Simulation summary

crystal	symmetry	method	result
mercury osmium chloride HgOsCl$_5$	P$\bar{1}$	r2SCAN+rVV10	distance to the convex hull 72 meV per atom; energy of cohesion 2.92 eV/atom; DOS at E$_F$ 0.24 per eV per atom; unenhanced Sommerfeld coefficient γ 3.85 mJ/(mol K²); crystal density 5.32 g/cc; formation energy per atom including spin-orbit coupling -0.658 eV/atom
La$_{11}$Pd$_4$Ag$_9$ intermetallic	Cmmm	r2SCAN meta-GGA	distance to the convex hull 16 meV per atom; energy of cohesion 4.01 eV/atom; DOS at E$_F$ 0.79 per eV per atom; unenhanced Sommerfeld coefficient γ 44.9 mJ/(mol K²); crystal density 7.78 g/cc
Ca$_{12}$Ag$_6$Ga intermetallic	Im$\bar{3}$	r2SCAN meta-GGA	distance to the convex hull 66 meV per atom; energy of cohesion 2.59 eV/atom; DOS at E$_F$ 0.78 per eV per atom; unenhanced Sommerfeld coefficient γ 34.8 mJ/(mol K²); crystal density 3.47 g/cc
MnIrPt$_6$ intermetallic	C2/m	r2SCAN meta-GGA	distance to the convex hull 80 meV per atom; energy of cohesion 5.74 eV/atom; DOS at E$_F$ 1.05 per eV per atom; unenhanced Sommerfeld coefficient γ 19.84 mJ/(mol K²); crystal density 19.62 g/cc; formation energy per atom including spin-orbit coupling -0.182 eV/atom
MgNiRuAl	F-43m	r2SCAN meta-GGA	distance to the convex hull 69 meV per atom; energy of cohesion 4.46 eV/atom; DOS at E$_F$ 0.36 per eV per atom; unenhanced Sommerfeld coefficient γ 3.40 mJ/(mol K²); crystal density 6.65 g/cc
potassium sodium protactinium sulfide KNaPa$_2$S$_5$	I4/mcm	r2SCAN meta-GGA	distance to the convex hull 58 meV per atom; energy of cohesion 5.05 eV/atom; DOS at E$_F$ 0.19 per eV per atom; unenhanced Sommerfeld coefficient γ 4.05 mJ/(mol K²); crystal density 5.16 g/cc; formation energy per atom including spin-orbit coupling -1.781 eV/atom
Ba$_2$Zn$_5$Sn$_3$ intermetallic	Ibam	r2SCAN meta-GGA	distance to the convex hull 26 meV per atom; energy of cohesion 2.54 eV/atom; DOS at E$_F$ 0.33 per eV per atom; unenhanced Sommerfeld coefficient γ 7.7 mJ/(mol K²); crystal density 6.49 g/cc; formation energy per atom including spin-orbit coupling -0.424 eV/atom
barium calcium yttrium telluride Ba$_2$CaYTe$_4$	P2/m	r2SCAN+rVV10	distance to the convex hull 27 meV per atom; energy of cohesion 4.53 eV/atom; DOS at E$_F$ 0.28 per eV per atom; unenhanced Sommerfeld coefficient γ 5.36 mJ/(mol K²); crystal density 5.30 g/cc; formation energy per atom including spin-orbit coupling -1.899 eV/atom
ruthenium aluminum boride Ru$_9$Al$_3$B$_8$	P$\bar{6}$2m	r2SCAN meta-GGA	distance to the convex hull 30 meV per atom; energy of cohesion 6.30 eV/atom; DOS at E$_F$ 0.30 per eV per atom; unenhanced Sommerfeld coefficient γ 14.2 mJ/(mol K²); crystal density 8.51 g/cc
palladium tin phosphide Pd$_8$Sn$_2$P	C2/m	r2SCAN meta-GGA	distance to the convex hull 39 meV per atom; energy of cohesion 4.38 eV/atom; DOS at E$_F$ 0.33 per eV per atom; unenhanced Sommerfeld coefficient γ 8.5 mJ/(mol K²); crystal density 10.6 g/cc; formation energy per atom including spin-orbit coupling -0.489 eV/atom
Mn$_3$Ca$_4$SbO$_{12}$	P$\bar{1}$	r2SCAN+U	distance to the convex hull 18 meV per atom; DOS at E$_F$ 0.09 per eV per atom; unenhanced Sommerfeld coefficient γ 4.2 mJ/(mol K²); crystal density 4.83 g/cc; formation energy per atom including spin-orbit coupling -2.532 eV/atom
antiperovskite NiMn$_3$N	Pm$\bar{3}$m	r2SCAN meta-GGA	distance to the convex hull 53 meV per atom; energy of cohesion 4.19 eV/atom; DOS at E$_F$ 0.56 per eV per atom; unenhanced Sommerfeld coefficient γ 6.55 mJ/(mol K²); crystal density 6.75 g/cc